Calculations on HfBr2 (P63/mmc) (temperature: 300) with r²SCAN+rVV10 yield a lattice thermal conductivity along the most conductive direction at room temperature (BTE, r2SCAN) of 26.62 W/m·K, a r2SCAN-BTE orientationally averaged lattice thermal conductivity at room temperature in the isotopically pure limit of 18.61 W/m·K, a relative weight of four-phonon processes in the scattering of heat-conducting phonons at room temperature (r2SCAN Boltzmann transport) of 6.7 %, a κ-weighted median phonon MFP (r2SCAN, BTE, 300 K) of 84.2 nm, a κ$_L$ along a at room temperature (BTE, r2SCAN) of 26.62 W/m·K and a r2SCAN lattice thermal conductivity κ$_L$ in the b direction at room temperature from the phonon Boltzmann equation of 26.62 W/m·K.
With DFT (r2SCAN), we obtain for O3-ScNaO$_2$ a lattice thermal conductivity along the most conductive direction at room temperature (BTE, r2SCAN) of 15.43 W/m·K.
With DFT (r2SCAN), we obtain for ordered ZnSe$_{0.5}$S$_{0.5}$ (P$\bar{4}$m2) a lattice thermal conductivity along the most conductive direction at room temperature (BTE, r2SCAN) of 19.94 W/m·K and a r2SCAN gain in phonon thermal conductivity at room temperature with all elements monoisotopic of 5.1 %.
Calculations on ordered MgSe$_{0.75}$S$_{0.25}$ (R3m) with r²SCAN+rVV10 yield a lattice thermal conductivity along the most conductive direction at room temperature (BTE, r2SCAN) of 18.15 W/m·K and an increase in lattice thermal conductivity on isotopic purification at room temperature (dispersion-corrected r2SCAN) of 6.9 %.
With DFT (r2SCAN), we obtain for ZnO2 (Pa-3) a lattice thermal conductivity along the most conductive direction at room temperature (BTE, r2SCAN) of 12.86 W/m·K and a r2SCAN gain in phonon thermal conductivity at room temperature with all elements monoisotopic of 2.25 %.
Calculations on HgBeTe2 (I-42d) with DFT (r2SCAN) yield a lattice thermal conductivity along the most conductive direction at room temperature (BTE, r2SCAN) of 1.73 W/m·K.
Calculations on Sc$_2$RaF$_8$ (C2/m) with DFT (r2SCAN) yield a lattice thermal conductivity along the most conductive direction at room temperature (BTE, r2SCAN) of 2.99 W/m·K.
With DFT (r2SCAN), we obtain for 4H-AlN (P6$_3$mc) (temperature: 300, grain: 20) a lattice thermal conductivity along the most conductive direction at room temperature (BTE, r2SCAN) of 256.88 W/m·K, a r2SCAN-BTE orientationally averaged lattice thermal conductivity at room temperature in the isotopically pure limit of 240.72 W/m·K, a relative weight of four-phonon processes in the scattering of heat-conducting phonons at room temperature (r2SCAN Boltzmann transport) of 1.8 %, a κ-weighted median phonon MFP (r2SCAN, BTE, 300 K) of 183.0 nm, a κ$_L$ along a at room temperature (BTE, r2SCAN) of 256.88 W/m·K and a r2SCAN lattice thermal conductivity κ$_L$ in the b direction at room temperature from the phonon Boltzmann equation of 256.88 W/m·K. Experimentally, AlN (phase not stated) has a thermal conductivity of 180 W/(m K) (ceramic, sintered with 8% Y2O3, yttrium aluminate second phase).
Calculations on In8AsP7 (F-43m) (temperature: 300) with r²SCAN+rVV10 yield a lattice thermal conductivity along the most conductive direction at room temperature (BTE, r2SCAN) of 40.03 W/m·K, a r2SCAN-BTE orientationally averaged lattice thermal conductivity at room temperature in the isotopically pure limit of 40.27 W/m·K, a relative weight of four-phonon processes in the scattering of heat-conducting phonons at room temperature (r2SCAN Boltzmann transport) of 23.0 %, a κ-weighted median phonon MFP (r2SCAN, BTE, 300 K) of 596.8 nm, a κ$_L$ along a at room temperature (BTE, r2SCAN) of 40.03 W/m·K and a r2SCAN lattice thermal conductivity κ$_L$ in the b direction at room temperature from the phonon Boltzmann equation of 40.03 W/m·K.
With DFT (r2SCAN), we obtain for cubic Y$_2$O$_3$ (temperature: 300, grain: 20) a lattice thermal conductivity along the most conductive direction at room temperature (BTE, r2SCAN) of 13.29 W/m·K, a r2SCAN-BTE orientationally averaged lattice thermal conductivity at room temperature in the isotopically pure limit of 13.37 W/m·K, a relative weight of four-phonon processes in the scattering of heat-conducting phonons at room temperature (r2SCAN Boltzmann transport) of 1.9 %, a κ-weighted median phonon MFP (r2SCAN, BTE, 300 K) of 132.6 nm, a κ$_L$ along a at room temperature (BTE, r2SCAN) of 13.29 W/m·K and a r2SCAN lattice thermal conductivity κ$_L$ in the b direction at room temperature from the phonon Boltzmann equation of 13.29 W/m·K. As measured, it has a thermal conductivity of 13.4 W/(m K) (cubic, single crystal).
With r²SCAN+rVV10, we obtain for In$_2$AgCsTe$_4$ (C2/c) (temperature: 300) a lattice thermal conductivity along the most conductive direction at room temperature (BTE, r2SCAN) of 0.41 W/m·K, a r2SCAN-BTE orientationally averaged lattice thermal conductivity at room temperature in the isotopically pure limit of 0.34 W/m·K, a relative weight of four-phonon processes in the scattering of heat-conducting phonons at room temperature (r2SCAN Boltzmann transport) of 24.7 %, a κ-weighted median phonon MFP (r2SCAN, BTE, 300 K) of 14.4 nm, a κ$_L$ along a at room temperature (BTE, r2SCAN) of 0.41 W/m·K and a r2SCAN lattice thermal conductivity κ$_L$ in the b direction at room temperature from the phonon Boltzmann equation of 0.37 W/m·K.
With DFT (r2SCAN), we obtain for Al$_4$Si$_3$O$_{12}$ (I$\bar{4}$2d) (temperature: 300) a lattice thermal conductivity along the most conductive direction at room temperature (BTE, r2SCAN) of 23.24 W/m·K, a r2SCAN-BTE orientationally averaged lattice thermal conductivity at room temperature in the isotopically pure limit of 20.94 W/m·K, a relative weight of four-phonon processes in the scattering of heat-conducting phonons at room temperature (r2SCAN Boltzmann transport) of 1.5 %, a κ-weighted median phonon MFP (r2SCAN, BTE, 300 K) of 86.2 nm, a κ$_L$ along a at room temperature (BTE, r2SCAN) of 23.24 W/m·K and a r2SCAN lattice thermal conductivity κ$_L$ in the b direction at room temperature from the phonon Boltzmann equation of 23.24 W/m·K.
Calculations on HfMgN$_2$ (R$\bar{3}$m) (temperature: 300) with r²SCAN+rVV10 yield a lattice thermal conductivity along the most conductive direction at room temperature (BTE, r2SCAN) of 23.37 W/m·K, a r2SCAN-BTE orientationally averaged lattice thermal conductivity at room temperature in the isotopically pure limit of 20.42 W/m·K, a relative weight of four-phonon processes in the scattering of heat-conducting phonons at room temperature (r2SCAN Boltzmann transport) of 6.0 %, a κ-weighted median phonon MFP (r2SCAN, BTE, 300 K) of 45.9 nm, a κ$_L$ along a at room temperature (BTE, r2SCAN) of 23.37 W/m·K and a r2SCAN lattice thermal conductivity κ$_L$ in the b direction at room temperature from the phonon Boltzmann equation of 23.37 W/m·K.
With r²SCAN+rVV10, we obtain for rhombohedral AlBiO$_3$ (R3c) a lattice thermal conductivity along the most conductive direction at room temperature (BTE, r2SCAN) of 5.43 W/m·K and an increase in lattice thermal conductivity on isotopic purification at room temperature (dispersion-corrected r2SCAN) of 0.02 %.
With r²SCAN+rVV10, we obtain for ordered Cd$_{0.25}$Zn$_{0.75}$O (P$\bar{4}$3m) a lattice thermal conductivity along the most conductive direction at room temperature (BTE, r2SCAN) of 15.84 W/m·K.
Calculations on ScBr$_3$ (R$\bar{3}$c) (temperature: 300) with r²SCAN+rVV10 yield a lattice thermal conductivity along the most conductive direction at room temperature (BTE, r2SCAN) of 3.06 W/m·K, a r2SCAN-BTE orientationally averaged lattice thermal conductivity at room temperature in the isotopically pure limit of 2.47 W/m·K, a relative weight of four-phonon processes in the scattering of heat-conducting phonons at room temperature (r2SCAN Boltzmann transport) of 11.6 %, a κ-weighted median phonon MFP (r2SCAN, BTE, 300 K) of 12.0 nm, a κ$_L$ along a at room temperature (BTE, r2SCAN) of 2.16 W/m·K and a r2SCAN lattice thermal conductivity κ$_L$ in the b direction at room temperature from the phonon Boltzmann equation of 2.16 W/m·K.
With DFT (r2SCAN), we obtain for wolframite-type TaGaO$_4$ (P2/c) (temperature: 300) a lattice thermal conductivity along the most conductive direction at room temperature (BTE, r2SCAN) of 11.81 W/m·K, a r2SCAN-BTE orientationally averaged lattice thermal conductivity at room temperature in the isotopically pure limit of 9.55 W/m·K, a relative weight of four-phonon processes in the scattering of heat-conducting phonons at room temperature (r2SCAN Boltzmann transport) of 3.6 %, a κ-weighted median phonon MFP (r2SCAN, BTE, 300 K) of 37.9 nm, a κ$_L$ along a at room temperature (BTE, r2SCAN) of 9.95 W/m·K and a r2SCAN lattice thermal conductivity κ$_L$ in the b direction at room temperature from the phonon Boltzmann equation of 6.82 W/m·K.
Calculations on Ga$_4$AuAg$_3$Te$_8$ (P$\bar{4}$) (temperature: 300) with r²SCAN+rVV10 yield a lattice thermal conductivity along the most conductive direction at room temperature (BTE, r2SCAN) of 0.66 W/m·K, a r2SCAN-BTE orientationally averaged lattice thermal conductivity at room temperature in the isotopically pure limit of 0.61 W/m·K, a relative weight of four-phonon processes in the scattering of heat-conducting phonons at room temperature (r2SCAN Boltzmann transport) of 25.6 %, a κ-weighted median phonon MFP (r2SCAN, BTE, 300 K) of 6.8 nm, a κ$_L$ along a at room temperature (BTE, r2SCAN) of 0.66 W/m·K and a r2SCAN lattice thermal conductivity κ$_L$ in the b direction at room temperature from the phonon Boltzmann equation of 0.66 W/m·K.
Calculations on ordered Ga$_{0.5}$Al$_{1.5}$O$_3$ (P$\bar{1}$) with DFT (r2SCAN) yield a lattice thermal conductivity along the most conductive direction at room temperature (BTE, r2SCAN) of 24.36 W/m·K.
With DFT (r2SCAN), we obtain for Cd$_2$Mg$_6$SeS$_7$ (P$\bar{4}$m2) a lattice thermal conductivity along the most conductive direction at room temperature (BTE, r2SCAN) of 11.03 W/m·K.
With r²SCAN+rVV10, we obtain for chalcopyrite SnBeAs$_2$ a lattice thermal conductivity along the most conductive direction at room temperature (BTE, r2SCAN) of 26.28 W/m·K.
With DFT (r2SCAN), we obtain for MoLiO$_2$ (P$\bar{1}$) a lattice thermal conductivity along the most conductive direction at room temperature (BTE, r2SCAN) of 16.98 W/m·K.
Calculations on In$_2$Mg$_3$Se$_6$ (R3) with r²SCAN+rVV10 yield a lattice thermal conductivity along the most conductive direction at room temperature (BTE, r2SCAN) of 3.88 W/m·K.
With DFT (r2SCAN), we obtain for Al$_2$ZnGeN$_4$ (Pmn2$_1$) (temperature: 300) a lattice thermal conductivity along the most conductive direction at room temperature (BTE, r2SCAN) of 78.99 W/m·K, a r2SCAN-BTE orientationally averaged lattice thermal conductivity at room temperature in the isotopically pure limit of 78.45 W/m·K, a relative weight of four-phonon processes in the scattering of heat-conducting phonons at room temperature (r2SCAN Boltzmann transport) of 3.0 %, a κ-weighted median phonon MFP (r2SCAN, BTE, 300 K) of 620.2 nm, a κ$_L$ along a at room temperature (BTE, r2SCAN) of 76.23 W/m·K and a r2SCAN lattice thermal conductivity κ$_L$ in the b direction at room temperature from the phonon Boltzmann equation of 65.13 W/m·K.
With DFT (r2SCAN), we obtain for SnZn$_2$SiN$_4$ (Pc) (temperature: 300) a lattice thermal conductivity along the most conductive direction at room temperature (BTE, r2SCAN) of 36.89 W/m·K, a r2SCAN-BTE orientationally averaged lattice thermal conductivity at room temperature in the isotopically pure limit of 36.93 W/m·K, a relative weight of four-phonon processes in the scattering of heat-conducting phonons at room temperature (r2SCAN Boltzmann transport) of 3.8 %, a κ-weighted median phonon MFP (r2SCAN, BTE, 300 K) of 431.3 nm, a κ$_L$ along a at room temperature (BTE, r2SCAN) of 34.24 W/m·K and a r2SCAN lattice thermal conductivity κ$_L$ in the b direction at room temperature from the phonon Boltzmann equation of 34.01 W/m·K.
With DFT (r2SCAN), we obtain for SrCaOs6Pt2Sb24 (R-3) (temperature: 300) a lattice thermal conductivity along the most conductive direction at room temperature (BTE, r2SCAN) of 0.85 W/m·K, a r2SCAN-BTE orientationally averaged lattice thermal conductivity at room temperature in the isotopically pure limit of 0.78 W/m·K, a 4-phonon to total scattering rate ratio τ$_{4ph}$⁻¹/τ$_{tot}$⁻¹ for heat-carrying modes at room temperature (r2SCAN) of 30 %, a κ-weighted median phonon MFP (r2SCAN, BTE, 300 K) of 2.7 nm, a κ$_L$ along a at room temperature (BTE, r2SCAN) of 0.74 W/m·K and a r2SCAN lattice thermal conductivity κ$_L$ in the b direction at room temperature from the phonon Boltzmann equation of 0.74 W/m·K.